DFT results

According to r²SCAN, tetragonal Ba<sub>3</sub>Cu<sub>2</sub>O<sub>6</sub> (I4/mmm) has a unit-cell volume of 335.1 Å³ and a number of atoms in the cell of 22.
At the r²SCAN level, orthorhombic Sr<sub>3</sub>PdSb<sub>2</sub> (Pnma) shows a volume of the conventional unit cell (Z = 4) of 771.8 Å³ and a volume per atom of 32.16 Å³.
According to r²SCAN, Ga3NAs2 (Pmm2) has a conventional cell volume (Z = 2) of 220.3 Å³.
According to PW91, orthorhombic cesium lead bromide (Pnma) has a unit cell volume of 790.0 Å³ and a number of formula units Z of 4.
At the r²SCAN level, trigonal TaMoCN (P-3m1) shows a unit cell volume of 85.68 Å³ and a number of atoms in the cell of 8.
At the r²SCAN level, tetragonal Nb<sub>5</sub>W<sub>4</sub>Co (P4/mmm) (remark: not the ground state; doubtful) shows a unit cell volume (10 atoms) of 163.4 Å³ and a volume per atom of 16.34 Å³.
At the HSE06+D3 level, A15 vanadium-gallium (Pm-3n) shows a volume of the conventional unit cell of 109.2 Å³ and a number of atoms in the cell of 8.
According to r²SCAN, tetragonal LiAgHgSnS<sub>4</sub> (I-4) has a volume of the unit cell of 380.6 Å³, a number of formula units Z of 2 and a volume per atom of 23.79 Å³.
At the revPBE+D3(BJ) level, Hg3Cd (P63/mmc) shows a volume of the conventional unit cell of 184.4 Å³, a number of formula units Z of 2 and a volume per atom of 23.04 Å³.
At the r²SCAN level, hexagonal Au<sub>2</sub>InBi<sub>2</sub> (P6<sub>3</sub>/mmc) shows a unit cell volume (10 atoms) of 263.1 Å³.
At the r²SCAN level, orthorhombic iridium(III) sulfide (Pbcn) shows a volume of the unit cell (Z = 4) of 316.0 Å³ and a volume per atom of 15.80 Å³.
According to MACE-MPA-0 (machine-learned potential), monoclinic Ge<sub>2</sub>SiC (Cm) has a volume of the conventional unit cell (Z = 4) of 288.8 Å³.
According to r2SCAN+D3(BJ), monoclinic ordered Nb2CSe0.5S0.5Te (Cm) has a unit cell volume of 359.3 Å³ and a number of atoms in the cell of 20.
At the r2SCAN+rVV10 level, monoclinic BiAsTe<sub>3</sub> (P2<sub>1</sub>/m) shows a conventional cell volume (10 atoms) of 329.4 Å³.
According to HSE06, hexagonal NaCaF<sub>3</sub> (P6<sub>3</sub>/mmc) has a cell volume (10 atoms) of 166.5 Å³.
At the SevenNet-l3i5 (machine-learned potential) level, tetragonal Ba<sub>3</sub>TaHf<sub>2</sub>O<sub>9</sub> (P4/mmm) shows a volume of the unit cell (15 atoms) of 219.0 Å³.